Task: estimate the r²SCAN result for CuNi40IrTe32 (Pm) (remark: the magnetic order is undecided).
Answer: net magnetic moment 0.47 μB per formula unit

Q: What does r²SCAN give for inverse spinel magnesium gallate (#91)?
A: The net magnetic moment is 0.00 μB per formula unit.

Q: What does WC give for hexagonal strontium manganite (#194) (remark: other calculations of this phase find no net moment)?
A: The net magnetic moment is 2.99 μB per formula unit.

Task: estimate the r²SCAN result for orthorhombic cuprous iodide (#62).
Answer: net magnetic moment 0.00 μB per formula unit

Task: estimate the r²SCANh result for triclinic NaNO (#2).
Answer: net magnetic moment 0.00 μB per formula unit

Q: What does PBE+U give for orthorhombic CrSc₂YO₆ (#36) (remark: another spin order may be lower)?
A: The net magnetic moment is 3.0 μB per formula unit.

Task: estimate the PBEsol+U result for cubic Al₄NbEr (#216) (remark: another spin order may be lower).
Answer: net magnetic moment 3.0 μB per formula unit

Q: What does r²SCAN+U give for orthorhombic Ag₂Ni₃HP₃O₁₂ (#46)?
A: The net magnetic moment is 0.00 μB per formula unit.

Q: What does r²SCAN give for tetragonal Cu₂CaO₂ (#92)?
A: The net magnetic moment is 0.00 μB per formula unit.

Task: estimate the GGA-PBE result for orthorhombic NiFeB₂ (#38) (remark: other calculations of this phase find no net moment).
Answer: net magnetic moment 1.17 μB per formula unit

Q: What does HSE give for monoclinic Be₂HBO₃F₂ (#3)?
A: The net magnetic moment is 0.00 μB per formula unit.

Q: What does r²SCAN give for orthorhombic Au₂Cs₄SbP (#38)?
A: The net magnetic moment is 0.00 μB per formula unit.